{"formula": "S3Sn2Te", "sg": "C2/m, No. 12", "xc": "r2SCAN+D3(BJ)", "mean separation ⟨d⟩ between tellurium and its 3 closest neighbors [angstrom]": 2.878}
{"formula": "icosahedral boron arsenide (AsB6)", "xc": "r²SCAN", "vib. free energy (50 K) [meV per atom]": 121, "vib. free energy (100 K) [meV per atom]": 121, "vib. free energy (200 K) [meV per atom]": 118, "vib. free energy (298 K) [meV per atom]": 112, "vib. free energy (600 K) [meV per atom]": 69, "vib. free energy (1000 K) [meV per atom]": -35}
{"formula": "BaF2(110) (Fm-3m)/PtO2(010) (Pnnm)", "xc": "r2SCAN+rVV10", "ideal work of separation (W_sep) [J/m^2]": 0.310, "shortest interatomic distance across the interface [angstrom]": 2.92, "interface dipole [eV]": -0.549}
{"formula": "AuPuSe3Tl", "sg": "Cmcm, No. 63", "xc": "r2SCAN+rVV10", "m(Au) [μ_B]": -0.08, "m(Pu) [μ_B]": 4.31}